{"compound": "SrVP2O8", "space_group": "C2/m, monoclinic", "method": "r2SCAN+U and HSE06", "highest polar longitudinal optical phonon frequency [cm-1]": 1197}
{"compound": "Fe4BaSb2O12", "space_group": "I4/m, tetragonal", "method": "r2SCAN+U and HSE06", "highest polar longitudinal optical phonon frequency [cm-1]": 762}
{"compound": "MoSb4O12", "space_group": "I4/mmm", "method": "r2SCAN+U and HSE06", "highest polar longitudinal optical phonon frequency [cm-1]": 896}
{"compound": "ordered Cd0.25Zn0.75O", "space_group": "P3m1, trigonal", "method": "r²SCAN", "highest polar longitudinal optical phonon frequency [cm-1]": 581}
{"compound": "calcium magnesium chromium nitride CaMg2CrN4", "space_group": "Pmn2_1, orthorhombic", "method": "r²SCAN", "highest polar longitudinal optical phonon frequency [cm-1]": 907}
{"compound": "orthorhombic perovskite sodium magnesium fluoride", "method": "r²SCAN", "highest polar longitudinal optical phonon frequency [cm-1]": 596}
{"compound": "CsVMo2O8", "space_group": "P-3m1", "method": "r2SCAN+U and HSE06", "remark": "has imaginary modes", "highest polar longitudinal optical phonon frequency [cm-1]": 966}
{"compound": "monoclinic CaSi2O5", "method": "r²SCAN", "highest polar longitudinal optical phonon frequency [cm-1]": 1053}
{"compound": "CH10AlFN2O6P2", "space_group": "Cmcm, orthorhombic", "method": "r2SCAN and r2SCAN+rVV10", "highest polar longitudinal optical phonon frequency [cm-1]": 3276}